A random mixed crystal of Ti$_{x}$Hf$_{1-x}$Si$_{2}$ (x = 0.5) (Cmcm, #63) was studied in r²SCAN, where its mean nearest neighbour distances (Ti–Si) equals 2.70 Å and its mean nearest neighbour distances (Hf–Si) equals 2.75 Å.
Within r²SCAN, a random mixed crystal of Ir$_{1-x}$Ag$_{x}$ (x = 0.508) (Fm$\bar{3}$m, #225) is found to have a mean nearest neighbour distances (Ir–Ir) of 2.73 Å, a mean nearest neighbour distances (Ir–Ag) of 2.85 Å and a mean nearest neighbour distances (Ag–Ag) of 2.80 Å.
A random mixed crystal of MnAl$_{1-x}$Ir$_{x}$ (x = 0.25) (P4/mmm, #123) was studied in r²SCAN, where its mean nearest neighbour distances (Mn–Al) equals 2.69 Å, its mean nearest neighbour distances (Mn–Ir) equals 2.70 Å, its mean nearest neighbour distances (Al–Al) equals 2.80 Å, its mean nearest neighbour distances (Al–Ir) equals 2.70 Å and its mean nearest neighbour distances (Ir–Ir) equals 2.84 Å.
A random mixed crystal of In$_{x}$Ga$_{1-x}$Se (x = 0.375) (P$\bar{6}$m2, #187) was studied in r²SCAN+rVV10, where its mean nearest neighbour distances (In–In) equals 2.75 Å, its mean nearest neighbour distances (In–Ga) equals 2.60 Å, its mean nearest neighbour distances (In–Se) equals 2.63 Å, its mean nearest neighbour distances (Ga–Ga) equals 2.46 Å and its mean nearest neighbour distances (Ga–Se) equals 2.47 Å.
A random mixed crystal of Mg$_{x}$Zn$_{1-x}$SiN$_{2}$ (x = 0.75) (Pna2$_{1}$, #33) was studied in r²SCAN, where its mean nearest neighbour distances (Mg–N) equals 2.08 Å and its mean nearest neighbour distances (Zn–N) equals 2.06 Å.
A random mixed crystal of In$_{x}$Ga$_{1-x}$N (x = 0.5) (P6$_{3}$mc, #186) was studied in r²SCAN, where its mean nearest neighbour distances (In–N) equals 2.14 Å and its mean nearest neighbour distances (Ga–N) equals 1.97 Å.
Within r²SCAN, a random mixed crystal of Zr$_{x}$Si$_{1-x}$O$_{2}$ (x = 0.975) (P2$_{1}$/c, #14) is found to have a mean nearest neighbour distances (Zr–O) of 2.17 Å and a mean nearest neighbour distances (Si–O) of 2.05 Å.
A random mixed crystal of Ti$_{x}$Zr$_{1-x}$B$_{2}$ (x = 0.25) (P6/mmm, #191) was studied in r²SCAN, where its mean nearest neighbour distances (Ti–B) equals 2.49 Å and its mean nearest neighbour distances (Zr–B) equals 2.52 Å.
A random mixed crystal of (Y$_{x}$Ca$_{1-x}$)$_{2}$Ru$_{2}$O$_{7}$ (x = 0.375) (Fd$\bar{3}$m, #227) was studied in r²SCAN, where its mean nearest neighbour distances (Y–O) equals 2.18 Å and its mean nearest neighbour distances (Ca–O) equals 2.22 Å.
A random mixed crystal of Cu$_{1-x}$Pt$_{x}$ (x = 0.254) (Fm$\bar{3}$m, #225) was studied in r²SCAN, where its mean nearest neighbour distances (Cu–Cu) equals 2.59 Å, its mean nearest neighbour distances (Cu–Pt) equals 2.62 Å and its mean nearest neighbour distances (Pt–Pt) equals 2.71 Å.
Within r²SCAN+U, a random mixed crystal of Ni$_{x}$Fe$_{1-x}$MoO$_{4}$ (x = 0.75) (P2/c, #13) is found to have a mean nearest neighbour distances (Ni–O) of 2.06 Å and a mean nearest neighbour distances (Fe–O) of 2.10 Å.
Within r²SCAN+rVV10, a random mixed crystal of GaTe$_{1-x}$Se$_{x}$ (x = 0.114) (P6$_{3}$/mmc, #194) is found to have a mean nearest neighbour distances (Ga–Te) of 2.66 Å and a mean nearest neighbour distances (Ga–Se) of 2.49 Å.
Within r²SCAN, a random mixed crystal of Mg$_{x}$Zn$_{1-x}$V$_{2}$O$_{6}$ (x = 0.5) (C2/m, #12) is found to have a mean nearest neighbour distances (Mg–O) of 2.13 Å and a mean nearest neighbour distances (Zn–O) of 2.13 Å.
Within r²SCAN, a random mixed crystal of Cu$_{2}$Cd$_{0.917}$Zn$_{0.083}$GeSe$_{4}$ (I$\bar{4}$2m, #121) is found to have a mean nearest neighbour distances (Cd–Se) of 2.66 Å and a mean nearest neighbour distances (Zn–Se) of 2.50 Å.
Within r²SCAN, a random mixed crystal of Sr$_{x}$Ca$_{1-x}$Ta$_{2}$O$_{6}$ (x = 0.5) (Pnma, #62) is found to have a mean nearest neighbour distances (Sr–O) of 2.57 Å and a mean nearest neighbour distances (Ca–O) of 2.51 Å.
Within r²SCAN, a random mixed crystal of Hf$_{x}$V$_{1-x}$O$_{2}$ (x = 0.625) (P2$_{1}$/c, #14) is found to have a mean nearest neighbour distances (Hf–O) of 2.12 Å and a mean nearest neighbour distances (V–O) of 1.98 Å.